First-principles data

1. In$_2$Ga$_2$P$_3$Sb (space group Cmm2, no. 35): PET-OMAD-S (machine-learned potential) softest optical mode frequency at q = 0 (negative if unstable) 52.32 cm-1, isotropically averaged linear thermal expansion coefficient (TEC) at 300 K 4.972 ×10⁻⁶ K⁻¹, Grüneisen constant γ at 300 K 0.604, heat capacity at constant pressure (300 K) 183.60 J/(mol K), 298.15 K entropy 267.04 J/(mol K)
2. copper zinc tungsten oxide CuZnW$_2$O$_8$ (space group P1, no. 1): DFT (r2SCAN) vib. entropy (50 K) 17 J/(mol K), vib. entropy (100 K) 60 J/(mol K), vib. entropy (200 K) 152 J/(mol K), vib. entropy (298 K) 233 J/(mol K), vib. entropy (600 K) 408 J/(mol K), vib. entropy (1000 K) 553 J/(mol K)
3. LaRuSn2 (space group P21/m): DFT (r2SCAN) hull distance 23 meV/atom, cohesive energy E$_c$ 4.76 eV/atom, total density of states (TDOS) at E$_F$ 0.34 per eV per atom, bare electronic specific heat coefficient γ 3.24 mJ/(mol K²), ρ 7.87 g cm⁻³, formation energy per atom including spin-orbit coupling -0.573 eV/atom
4. AgIn$_3$As$_2$Se$_2$ (space group P$\bar{4}$m2, no. 115): r²SCAN+rVV10 vib. entropy (50 K) 64.8 J/(mol K), vib. entropy (100 K) 142.4 J/(mol K), vib. entropy (200 K) 256.8 J/(mol K), vib. entropy (298 K) 332.0 J/(mol K), vib. entropy (600 K) 468.0 J/(mol K), vib. entropy (1000 K) 568.8 J/(mol K)